DFT results

| Formula | Space group | System | Method | Remark | Result |
|---|---|---|---|---|---|
| MnPt$_5$Ga | P4/mmm, no. 123 | - | DFT-r2SCAN | - | absorptive part of the interband relative permittivity at 3 eV 17; absorptive part of the interband relative permittivity at 5 eV 5.9 |
| Sc$_2$Co$_3$Zn | P6$_3$/mmc, no. 194 | - | DFT-r2SCAN | - | scandium site moment -0.28 Bohr magnetons; cobalt site moment 1.65 Bohr magnetons |
| MgZn$_8$ | I4/mmm, no. 139 | - | DFT-HSE06 | - | lowest q = 0 optical phonon frequency ν$_{opt}$ (minus sign if imaginary) 61.84 cm-1 |
| GdAuIn | P$\bar{6}$2m, no. 189 | (10$\bar{1}$0) surface, top layer Gd, then Au | DFT-r2SCAN | - | tensile surface stress τ averaged over in-plane directions 1.3 N/m |
| Zn$_3$MnSe$_4$ | P$\bar{4}$3m, no. 215 | - | DFT-r2SCAN | - | constant-volume specific heat (Cv, 298 K) 0.335 J/g·K |
| La$_3$Cu | P4/mmm, no. 123 | - | DFT (LDA) | doubtful: it includes the strain energy of another functional's geometry | heat of formation 0.02 eV per atom |
| ScZrRuIr | F$\bar{4}$3m, no. 216 | W replacing Sc, 1 in 8 | BLYP | - | density of states N(E) averaged over approximately E$_F$ ± 0.4 eV 0.642 states/eV per atom |
| SrZn$_2$As$_2$ | P$\bar{3}$m1, no. 164 | (11$\bar{2}$0) surface | DFT-r2SCAN | on (11−20), next to As, Sr and Zn | r2SCAN activation energy for H$_2$ dissociation from the gas phase 0.676 eV; dissociation barrier of adsorbed H$_2$ (r2SCAN) 0.78 eV; H$_2$ dissociation TS energy (r2SCAN) 0.68 eV; H$_2$ dissociated-state energy with the fragments next to each other (r2SCAN meta-GGA) 0.00 eV |